Calculated properties

| crystal | space group | case | functional | remark | result |
|---|---|---|---|---|---|
| HfSiO4 | I41/amd | P migration by the interstitial mechanism, zircon-type, charge -1 | r2SCAN | - | migration energy (E_m) parallel to [0 0 1] 0.94 eV; upper-bound estimate of the three-dimensional migration energy barrier 1.48 eV |
| Rh₃Ir | #65 | - | r2SCAN | - | Im ε_inter at ħω = 0.5 eV 116; Im ε_inter at ħω = 0.75 eV 68; Im ε_inter at ħω = 1 eV 53; Im ε_inter at ħω = 1.25 eV 48; Im ε_inter at ħω = 1.5 eV 47; Im ε_inter at ħω = 2 eV 35 |
| BaSrTe₂ | #166 | uniaxial strain ∥ [11-20]: +3% | r2SCAN+D3(BJ)-ATM | - | E_strain 4.627 meV/atom; uniaxial normal stress (compression negative) 1.237 GPa |
| Sr₂BiSbO₆ | #148 | - | r2SCAN | - | crystal density 6.754 g/cm³; mean nearest-neighbour (NN) spacing 2.131 Å; unit-cell parameter a 6.005 Å; cell parameter along the c axis 14.22 Å; average distance from Sr to its 6 nearest neighbors 2.650 Å |
| La₂RhIr₃Si₄ | #115 | - | r2SCAN | - | bulk resistivity times mean free path along the axis where the product is largest 26.5 ×10⁻¹⁶ Ω m² |
| Ti₃MgC | #221 | - | HSE06 | - | D(E) averaged from about 0.2 eV below to about 0.2 eV above E_F 0.395 states/eV per atom |
| CuMoSbO₆ | #102 | - | r2SCAN+U | has imaginary modes | maximum imaginary frequency in the phonon spectrum (given as negative) -34 cm-1; frequency of the highest phonon mode 820 cm-1 |
| CdZnS₂ | #33 | Cd self-interstitial (Cdᵢ), Δμ at the growth limit of lowest defect ΔH_f | r2SCAN with HSE06 band edges | - | formation energy in the +2 charge state with the Fermi level at the valence band maximum -1.11 eV; formation energy in the 0 charge state with the Fermi level at the valence band maximum 3.25 eV |
| YSbSe₄ | #2 | pressure: 0.5 GPa | rVV10 | - | atomic volume 28.8 Å^3/atom |
| InP₀.₂₅V₀.₇₅O₄ | #63 | randomly mixed alloy | HSE06 | - | computed energy gap including spin-orbit interaction 4.70 eV; computed bowing parameter b of the energy gap 1.93 eV |
| Sc₂PdLi | #71 | - | r2SCAN | - | computed electronic band gap 0.00 eV |
| a-ITZO (Zn:In:Sn = 41:38:21) | - | - | r2SCAN+rVV10 | a learned potential made the glass; this method failed its lab check; its conductivities tend to be low | κ_AF(100 K) 0.464 W/m·K; κ_AF(150 K) 0.603 W/m·K; κ_AF(200 K) 0.698 W/m·K; κ_AF(250 K) 0.762 W/m·K; κ_AF(400 K) 0.859 W/m·K; κ_AF(500 K) 0.887 W/m·K |
| AlNbO₄ (aluminum orthoniobate) | #13 | - | r2SCAN | - | effective mass of electrons at an angle of 8° to the normal of the ab plane 1.1 mₑ; electron m* (∥ b) 2.4 mₑ; m_e* (8° from [100]) 2.8 mₑ |
| La₂Co₂In | #65 | - | r2SCAN | - | N(E_F) 0.47 per eV per atom |
| CaZnIn₄ | #63 | - | r2SCAN | - | real part of the relative permittivity at 633 nm -22; imaginary part of the dielectric function at 633 nm 26 |
| TiHf₂NbC₂ | #6 | - | HISS | - | atomic volume 14.9 Å^3/atom |